MoB2S4 (R-3m)
functional: Boltzmann equation in r²SCAN+rVV10
off-diagonal share of the lattice thermal conductivity at room temperature from r2SCAN Boltzmann transport: 0.00 %
r2SCAN+vdW average phonon linewidth-to-frequency ratio at room temperature: 0.2 %
orientation-averaged phonon thermal conductivity at room temperature from r²SCAN Boltzmann transport calculations: 93.42 W m⁻¹ K⁻¹

chalcopyrite-type ZGP
functional: Boltzmann equation in r²SCAN+rVV10
off-diagonal share of the lattice thermal conductivity at room temperature from r2SCAN Boltzmann transport: 0.48 %
lattice thermal conductivity anisotropy ratio κ_max/κ_min at room temperature (BTE, r2SCAN): 1.03
lattice thermal conductivity along the least conductive direction at room temperature (BTE, r2SCAN): 42.58 W m⁻¹ K⁻¹
mean phonon Γ/ω at room temperature (r2SCAN BTE): 0.66 %
average κ_lat (r2SCAN+vdW, 300 K): 43.5 W m⁻¹ K⁻¹
observed: thermal conductivity 36 W/(m K) (chalcopyrite, single crystal)

Ba3SrZn2W2O12 (R3m)
functional: Boltzmann equation in r²SCAN
off-diagonal share of the lattice thermal conductivity at room temperature from r2SCAN Boltzmann transport: 25.45 %
lattice thermal conductivity anisotropy ratio κ_max/κ_min at room temperature (BTE, r2SCAN): 1.02
lattice thermal conductivity along the least conductive direction at room temperature (r2SCAN): 2.30 W m⁻¹ K⁻¹
mean phonon Γ/ω at room temperature (r2SCAN BTE): 3.69 %
orientation-averaged phonon thermal conductivity at room temperature from r²SCAN Boltzmann transport calculations: 2.31 W m⁻¹ K⁻¹

In4SbP3 (P-43m)
functional: Boltzmann equation in r²SCAN+rVV10
off-diagonal share of the lattice thermal conductivity at room temperature from r2SCAN Boltzmann transport: 0.58 %
lattice thermal conductivity anisotropy ratio κ_max/κ_min at room temperature (BTE, r2SCAN): 1.00
lattice thermal conductivity along the least conductive direction at room temperature (BTE, r2SCAN): 18.62 W m⁻¹ K⁻¹
mean phonon Γ/ω at room temperature (r2SCAN BTE): 0.52 %
average κ_lat (r2SCAN+vdW, 300 K): 18.62 W m⁻¹ K⁻¹